According to HSE, YScAl$_2$N$_4$ (C2/m, #12) (+1.2% isotropic strain within the (010) plane) has a computed bandgap energy of 1.92 eV. At the r²SCAN level, the (211) face of Ag$_8$In (I4/mmm, #139) shows a surface energy γ of 0.96 J/m2. At the HSE level, the (10-10) surface of 8H-ZnS (P63mc) (ending in Zn3S3 over Zn3S3, from the bulk band edges) shows a conduction band minimum below the vacuum level of 3.61 eV. Experiment gives ZnS (zincblende, F-43m) a surface electron affinity of 3.9 eV. At the r2SCAN+rVV10 level, the TiC(100)/PbZrO$_3$(001) interface shows a minimum atom–atom distance between film and substrate of 2.06 angstrom and an interface dipole of 1.03 eV. At the r²SCAN level, La$_2$Cu$_3$SnGe$_4$ (P$\bar{4}$m2, #115) shows an average volume of lanthanum atoms by Bader partitioning of 22.3 Å^3, an average volume of copper atoms by Bader partitioning of 15.3 Å^3, an average volume of tin atoms by Bader partitioning of 22.6 Å^3 and an average volume of germanium atoms by Bader partitioning of 21.0 Å^3. At the revPBE level, AgPd(IO$_3$)$_3$ (P$\bar{1}$, #2) (remark: it relaxed far from the starting structure) shows a unit-cell edge length a of 7.852 angstrom, a unit cell dimension b of 9.373 angstrom, a c of 8.723 angstrom, a unit-cell parameter α of 63.92 °, a unit cell parameter beta of 80.19 ° and an angle between the a and b axes of 87.86 °. At the r2SCAN+rVV10 level, GaNb$_4$Te$_6$Se$_2$ (Imm2, #44) shows a saturation magnetic polarisation J$_s$ of 0.034 T. At the SevenNet-0 (machine-learned potential) level, MgPd$_2$Ga (P4/mmm, #123) (remark: without LO-TO splitting) shows a highest-frequency Γ mode without LO–TO splitting of 253 1/cm. According to r2SCAN+U, K$_3$Cu$_2$HP$_4$O$_{14}$ (P$\bar{1}$, #2) has a 3p-projected electron count per P site in the occupied bands of 1.1, a mean energy of the filled phosphorus 3p states measured from the valence band edge of -5.20 eV, a 2p-projected electron count per O site in the occupied bands of 5.1 and a mean energy of the filled oxygen 2p states measured from the valence band edge of -2.84 eV. According to r2SCAN+rVV10, K$_2$CdNpSe$_4$ (P2/m, #10) has an effective electron mass in the b direction of 4.9 m_0. At the r2SCAN+U level, the (001) surface of RbNi2CoO6 (C2/m) (no spin) shows a surface energy γ of 0.41 J/m2. At the HSE level, electrons trapped by the film itself in amorphous O-Nb (28.6 at.% Nb, balance O) (remark: this method missed its lab check; a learned potential made the glass) shows a σ of the vertical level E − E$_V$ over sites, q = -1 → 0 of 0.23 eV and a σ of the vertical level E − E$_V$ over sites, q = -2 → -1 of 0.38 eV.